At the an independent-particle absorption spectrum (r2SCAN+rVV10, shifted to HSE06's gap) level, alpha-Zn2V2O7 (gap: HSE06, wavelength: 589, thickness: 500) shows a calculated absorption onset offset E_onset − E_g of 0.15 eV, an index of refraction at 589 nm of 2.14 and an optical birefringence at 589 nm of 0.144.